Q: What does DFT (r2SCAN) give for YWC2 (space group Pnma, orthorhombic)?
A: The unit cell volume is 208.3 Å³ and the number of atoms in the cell is 16.

Task: estimate the DFT (r2SCAN) result for Pb3O4 (space group Pbam).
Answer: conventional cell volume 238.6 Å³ and number of atoms in the cell 14